Calculated properties

BaCaHf₂O₆ [P4/mmm] by G0W0+BSE → binding energy of the lowest direct exciton 0.605 eV, refractive index at 589 nm with excitons 2.037
Bi₂Sn₂Te₅ [P3̄m1] by HSE → theoretical band gap 0.70 eV
L12 Cu₃Al by HSE → volume 12.5 Å³ per atom
C₁₁H₈AuCl₂N [Cc] by r²SCAN+SOC → valence spin splitting 5 meV, conduction spin splitting 0.00 meV, conduction spin splitting coefficient α 0.08 eV Å
MgHf [Pmmn] by r²SCAN → absorption of a small sphere in water (400 to 700 nm) 13 μm²/μm³, absorption of a small sphere in water (700 to 1350 nm) 4.2 μm²/μm³
ErAgSe₂ [P2₁2₁2₁] by HSE (remark: 4f levels left out) → theoretical least direct gap 2.03 eV
CeGdZn₂As₂O₂ [P4mm] by HSE → theoretical least direct gap 1.50 eV
NiCu [Pmmn] by r²SCAN+SOC → orbital moments (spins along a, Ni) 0.056 μB, orbital moments (spins along b, Ni) 0.045 μB